Simulation summary

When Cu2TeF6 (R-3) is calculated with LDA, the formation energy is -1.6 eV per atom.
When Mg6 S5 Te1 (P31m, #157) is calculated with PET-OMat-S (machine-learned potential), the formation energy is -1.3 eV per atom.
When F8 Hg1 Na6 (Fm-3m, #225) is calculated with r2SCAN, the formation energy is -2.6 eV per atom.
When Re1 Si1 (P213, #198) is calculated with r2SCAN0, the formation energy is -0.4 eV per atom. In experiments on Re1 Si1 (P213), the formation enthalpy is -0.273 eV/atom (298 K).
When Cd2Hg2SiGeSe8 (C2) is calculated with WC, the formation energy is -0.4 eV per atom.
We ran r2SCAN on La3Y2Pd2 (C2/m) and found that its formation energy is -0.5 eV per atom.
When Ni6 Rh3 Sc2 Y1 (C2/m, #12) is calculated with HSE06 (remark: doubtful: it relaxed to a cell whose proportions differ from the given one's by over 8%), the formation energy is -0.6 eV per atom.
When Fe13 Sn3 (Pm-3m, #221) is calculated with SCAN+rVV10 (remark: doubtful: it includes the strain energy of another functional's geometry), the formation energy is 0.0 eV per atom.
When Au2 Cd3 (I4/mmm, #139) is calculated with r2SCAN, the formation energy is -0.2 eV per atom.
We ran r2SCAN+U on CePuCl6 (P-6) and found that its formation energy is -2.6 eV per atom.
When Ba3 O4 Pt1 (I4/mmm, #139) is calculated with GAM, the formation energy is -1.8 eV per atom.
We ran LAK on Cu2 Ta3 (P-3m1, #164) and found that its formation energy is 0.5 eV per atom.